[DFT (r2SCAN)] Hf3Co2Si3 [Cmcm]: cell volume V = 480.3 Å³, number of formula units Z = 4, volume per atom = 15.01 Å³
[PET-OMat-S (machine-learned potential)] NbPd3 [P63/mmc]: conventional cell volume = 125.0 Å³, number of formula units Z = 2